[r2SCAN+rVV10] SbAsSe3 (P2_1/c): cell volume V (20 atoms) = 550.4 Å³, volume per atom = 27.52 Å³
[r2SCAN+D4] ZnP2O6N2H6 (P-3): unit cell volume = 146.7 Å³, number of atoms in the cell = 17
[PET-OMat-S (machine-learned potential)] SrSe3 (P-42_1m): unit cell volume (8 atoms) = 213.3 Å³
[HISS] NbMo2TiC4 (Pmm2): cell volume = 81.26 Å³, number of formula units Z = 1
[optB88-vdW] SnGe (Pmma): cell volume V = 121.1 Å³, number of atoms in the cell = 4
[PET-OMat-S+D3(BJ) (machine-learned potential)] AlGa4AsN6 (R3): cell volume V (hexagonal axes, Z = 3) = 428.0 Å³
[CHGNet 0.3.0 (machine-learned potential)] In3La (Pm-3m): unit cell volume = 110.2 Å³, number of formula units Z = 1
[r²SCAN] RuNbB (Pmma): unit cell volume (Z = 6) = 218.9 Å³